Calculated properties

MS0 gives A15 Mo3Pt a unit-cell volume (8 atoms) of 122.4 Å³.

rVV10 gives NbW3Se7Te (#156) a unit cell volume of 267.8 Å³ and a number of atoms in the cell of 12.

DFT-PBEsol gives antifluorite magnesium germanide a cell volume V of 257.2 Å³ and a number of formula units Z of 4.

HSE06+D3 gives zinc selenide (#166) a volume of the conventional unit cell (hexagonal axes) of 278.4 Å³, a number of formula units Z of 6 and a volume per atom of 23.20 Å³.

PET-MAD-S 1.6 (machine-learned potential) predicts that YSc2InN4 (P2/m) has a conventional cell volume (8 atoms) of 100.1 Å³.

DFT-r2SCAN predicts that L10 VPt has a volume of the conventional unit cell of 28.07 Å³ and a number of atoms in the cell of 2.

DFT-r2SCAN gives Zr4Al3 (#191) a cell volume (Z = 1) of 138.0 Å³.

DFT-PBE gives CsSrLuCl6 (R3) a unit cell volume (hexagonal axes) of 982.0 Å³ and a number of formula units Z of 3.

DFT-r2SCAN predicts that Zr2Ni2Sn (#136) has a volume of the unit cell of 340.6 Å³, a number of formula units Z of 4 and a volume per atom of 17.03 Å³.

DFT-PBE predicts that HfTa2VSi4 (Pmm2) has a volume of the unit cell (8 atoms) of 127.4 Å³.

MACE-MPA-0 (machine-learned potential) gives TiAuAg (#107) a unit cell volume (Z = 2) of 102.9 Å³ and a volume per atom of 17.15 Å³.

MACE-MPA-0 (machine-learned potential) predicts that YGaO3 (#12) has a unit cell volume (Z = 4) of 278.3 Å³.